crystal & symmetry & theory & result \\
\hline
rhombohedral RhKTeSe & R3m & GGA-PBEsol & unit cell volume (hexagonal axes, 12 atoms) 298.2 Å³ \\
rhombohedral Ti₂MgO₄ & R3m & r²SCAN & unit cell volume (hexagonal axes, 42 atoms) 457.4 Å³ \\
SrAg5 & P6/mmm & r²SCAN & unit cell volume (6 atoms) 129.9 Å³ \\
Pb2Fe5O9 & C2/m & r2SCAN+U & unit cell volume 461.4 Å³; number of atoms in the cell 32 \\
HfVNb2N2 & Amm2 & GGA-PBEsol & unit cell volume 156.5 Å³; number of atoms in the cell 12 \\
tetragonal Cu₂BaSb₂ & P4/nmm & GGA-PBEsol & unit cell volume (10 atoms) 227.4 Å³ \\
MgHgW2O8 & P2 & PET-OMat-S (machine-learned potential) & unit cell volume 152.4 Å³; number of atoms in the cell 12; volume per atom 12.70 Å³ \\
hexagonal SiGe & P-6m2 & MACE-MPA-0 (machine-learned potential) & unit cell volume 175.3 Å³; number of formula units Z 4 \\